Simulation summary

Task: estimate the r2SCAN+rVV10 result for a Cmc2_1 Gd3GaO6(110)/P-3m1 BaMg2P2(10-11) junction.
Answer: work of interfacial separation 1.01 J/m2, shortest nearest-neighbour distance across the interface 2.02 Å and interface dipole -0.636 eV

Task: estimate the r2SCAN+rVV10 result for a P4/nmm CuMnAs(001)/Cmce Bi2TeO6(010) junction (remark: this method failed a lab check: work of separation).
Answer: work of interfacial separation 1.95 J/m2

Q: What does r2SCAN+rVV10 give for Fm-3m Ca(110) on F-43m SiGe(110) (remark: this method failed a lab check: work of separation)?
A: The work of interfacial separation is 2.72 J/m2.

Task: estimate the r2SCAN+rVV10 result for an I-42d AgGaS2(110)/I-42d ZnGeP2(110) junction.
Answer: work of separation (WoS) 0.89 J/m2, smallest atom-to-atom distance between the two slabs 2.11 Å and interface dipole 0.07 eV

Q: What does r2SCAN+rVV10 give for the Cu(001)/Si-terminated W5Si3(110) interface?
A: The work of separation (WoS) is 3.15 J/m2, the adhesion work (no more than twice the surface energy of the metal) is 3.15 J/m2, the contact angle (CA) is 56 deg and the interfacial distance is 1.39 Å.

Q: What does r2SCAN+rVV10 give for Cmce Ga(001) on Fm-3m Ir(110)?
A: The work of interfacial separation is 4.33 J/m2, the shortest nearest-neighbour distance across the interface is 2.45 Å and the work function difference (film minus the substrate) is -0.839 eV.

Task: estimate the r2SCAN+rVV10 result for a Pbcn Mo2C(111)/C2/m As2Te3(201) junction (remark: this method failed a lab check: work of separation).
Answer: work of interfacial separation 2.95 J/m2

Q: What does r2SCAN+rVV10 give for an Im-3m V(100)/P4/mcc TaTe4(100) junction?
A: The work of interfacial separation is 2.41 J/m2, the shortest nearest-neighbour distance across the interface is 2.56 Å and the work function difference (film minus the substrate) is -1.12 eV.

Task: estimate the r2SCAN+rVV10 result for a Cmcm Hf3AlN(021)/I-43d Y2C3(110) junction.
Answer: work of interfacial separation 2.72 J/m2, shortest nearest-neighbour distance across the interface 1.98 Å and work function difference (film minus the substrate) 1.48 eV

Task: estimate the r2SCAN+rVV10 result for an I-42d CuAlS2(110)/Ia-3 Y2O3(110) junction.
Answer: work of interfacial separation 1.77 J/m2, shortest nearest-neighbour distance across the interface 1.75 Å and interface dipole 3.41 eV

Q: What does r2SCAN+rVV10 give for a Fm-3m CaSe(100)/Fd-3m Ge(100) junction, lattice match 4?
A: The work of interfacial separation is 0.602 J/m2, the shortest nearest-neighbour distance across the interface is 2.61 Å and the interface dipole is -1.31 eV.

Task: estimate the r2SCAN+rVV10 result for C2/c Y2MoO6(010) on Fm-3m Rb2S(110).
Answer: work of interfacial separation 0.72 J/m2, shortest nearest-neighbour distance across the interface 2.63 Å and interface dipole 2.02 eV